At the r2SCAN+U level, a random mixed crystal of Mo0.5Rh0.5O2 (P42/mnm) shows a site-averaged size of the atomic-sphere spin moment on molybdenum of 0.86 Bohr magnetons, a site-averaged size of the atomic-sphere spin moment on rhodium of 0.17 Bohr magnetons and a site-averaged size of the atomic-sphere spin moment on oxygen of 0.06 Bohr magnetons.